Within SevenNet-0+D3(BJ) (machine-learned potential), KSrCO₃F in P6̄m2 is found to have a cell volume V (Z = 1) of 113.5 Å³.
Within r2SCAN meta-GGA, Cs2AgTcBr6 in Fm-3m is found to have a cell volume V of 1266 Å³ and a number of formula units Z of 4.
LiAsO₃ (lithium metaarsenate) in R3m was studied in PBE+D3(BJ) (remark: doubtful), where its cell volume V (hexagonal axes) equals 227.0 Å³ and its number of atoms in the cell equals 15.
Within DFT-LDA, Ga₂SiSe in I4̄2d is found to have a cell volume V of 361.8 Å³, a number of atoms in the cell of 16 and a volume per atom of 22.61 Å³.
Within DFT (PBEsol), Al3Si5N9O in Pbcm is found to have a cell volume V of 737.2 Å³, a number of formula units Z of 4 and a volume per atom of 10.24 Å³.
PtPdSe₄ in P2/m was studied in rev-vdW-DF2, where its cell volume V equals 121.4 Å³ and its number of atoms in the cell equals 6.
Fe₁₄CoCd in Cmmm was studied in r2SCAN meta-GGA, where its cell volume V (32 atoms) equals 390.3 Å³ and its volume per atom equals 12.20 Å³.
Within r²SCAN+rVV10, CrBi₃As in P1̄ is found to have a cell volume V (Z = 16) of 2248 Å³.
cubic Pt₃Al was studied in HSE06 hybrid DFT, where its cell volume V equals 58.39 Å³, its number of formula units Z equals 1 and its volume per atom equals 14.60 Å³.
Within optB86b-vdW, Sr in Fm-3m is found to have a cell volume V of 208.6 Å³ and a number of atoms in the cell of 4.
TiSnS₄ in I4̄ was studied in PET-OMat-S (machine-learned potential), where its cell volume V equals 345.8 Å³ and its number of formula units Z equals 2.
Ta₂V₄O₉ in P3̄c1 was studied in r²SCAN+U, where its cell volume V (30 atoms) equals 335.4 Å³ and its volume per atom equals 11.18 Å³.
LaRu₂Ge₂ in I4/mmm was studied in PET-OMat-S (machine-learned potential), where its cell volume V equals 190.8 Å³ and its number of formula units Z equals 2.
Within DFT (PBEsol), FePdNi2 in Pmm2 is found to have a cell volume V (Z = 2) of 94.26 Å³ and a volume per atom of 11.78 Å³.
Within optB86b-vdW, F (fluorine) in C2/m is found to have a cell volume V (4 atoms) of 55.35 Å³.
Within DFT (PBEsol), Ga4NAs3 in P3m1 is found to have a cell volume V (8 atoms) of 158.0 Å³.
Ca₂Ag₃Au in R3̄m was studied in HSE06 hybrid DFT, where its cell volume V (hexagonal axes) equals 404.8 Å³ and its number of atoms in the cell equals 18.
La₂Au₁₂Si₇ in P3̄ was studied in r2SCAN meta-GGA, where its cell volume V (Z = 1) equals 388.5 Å³.
Within r2SCAN meta-GGA, Y₂Pt₄PbGa in P3̄1m is found to have a cell volume V (Z = 3) of 477.1 Å³.
TaNbO4 in P-421m was studied in CHGNet 0.3.0 (machine-learned potential), where its cell volume V equals 145.9 Å³, its number of formula units Z equals 2 and its volume per atom equals 12.16 Å³.
LuIn₃ in Pm3̄m was studied in r²SCAN+D3(BJ), where its cell volume V (Z = 1) equals 93.40 Å³ and its volume per atom equals 23.35 Å³.
MgAg₂SiS₄ in I4̄2m was studied in r2SCAN meta-GGA, where its cell volume V (Z = 2) equals 347.0 Å³.
Ti5Ga6 in Cmmm was studied in r2SCAN meta-GGA, where its cell volume V (Z = 2) equals 347.8 Å³ and its volume per atom equals 15.81 Å³.
Within r2SCAN meta-GGA, Li5SbO5 in C2/c is found to have a cell volume V of 850.1 Å³, a number of formula units Z of 8 and a volume per atom of 9.660 Å³.